[r2SCAN+U] orthorhombic Ag₃Co₂F₇ in Fmm2, No. 42: theoretical bandgap energy = 1.32 eV
[HSE06] Ru2HfGe in Fm-3m: theoretical bandgap energy = 0.52 eV
[HSE06@PBE] rhombohedral Cs₆OBr₄ in R3̄c, No. 167: theoretical bandgap energy = 3.16 eV
[HSE06] orthorhombic InGaBAs₃ in Imm2, No. 44: theoretical bandgap energy = 0.76 eV
[r2SCAN+D4] PtHf2Se4S2 in P-3m1: theoretical bandgap energy = 0.71 eV
[HSE06] tetragonal MgBe(SO₄)₂ in P4̄, No. 81: theoretical bandgap energy = 8.02 eV
[HSE06@PBE] α-CsCl(1 1 0) slab in Pm3̄m, No. 221, slab thickness = 23.0 Å: theoretical bandgap energy = 5.70 eV; vs measured: bulk CsCl (Pm-3m): band gap = 8.3 eV
[r2SCAN] In4PbBi5 in P3m1: theoretical bandgap energy = 0.00 eV
[r2SCAN] PbSrZr2O6 in Amm2: theoretical bandgap energy = 3.90 eV
[HSE06] IrSBr5 in Cc: theoretical bandgap energy = 2.82 eV
[HSE06] orthorhombic ZnRhF₇ in Imma, No. 74: theoretical bandgap energy = 2.12 eV
[r2SCAN+U] tetragonal Cs₂MoF₄ in P4/mmm, No. 123: theoretical bandgap energy = 2.59 eV
[HSE06] rhombohedral TlBiO₂ in R3̄m, No. 166: theoretical bandgap energy = 0.29 eV
[HSE06] Zn3HfTaN5 in P21: theoretical bandgap energy = 3.64 eV
[HSE06] orthorhombic Cs₂CeS₃ in Cmc2₁, No. 36: theoretical bandgap energy = 2.34 eV
[DD-RSH-CAM with spin-orbit coupling] monoclinic ZnS₂O₇ in P2₁, No. 4: theoretical bandgap energy = 10.31 eV
[r2SCAN] tetragonal LaLuIr₄P₄ in P4mm, No. 99: theoretical bandgap energy = 0.00 eV
[HSE06] MgCdSi2As4 in I-4: theoretical bandgap energy = 1.87 eV
[HSE06@PBE] cubic Ca₄Se₃O in Pm3̄m, No. 221: theoretical bandgap energy = 3.42 eV
[HSE06] tetragonal BaAlBO₄ in I4̄, No. 82: theoretical bandgap energy = 6.38 eV
[HSE06] monoclinic SrTa₂F₁₂ in P2/m, No. 10: theoretical bandgap energy = 8.09 eV
[r2SCAN+rVV10] rhombohedral BaSrCu₄Ga₂ in R3̄m, No. 166: theoretical bandgap energy = 0.00 eV
[r2SCAN] monoclinic Na₂PbO₃ in C2/m, No. 12: theoretical bandgap energy = 1.79 eV
[an optimally tuned hybrid with spin-orbit coupling] rhombohedral MgAl₂GeO₆ in R3, No. 146: theoretical bandgap energy = 7.80 eV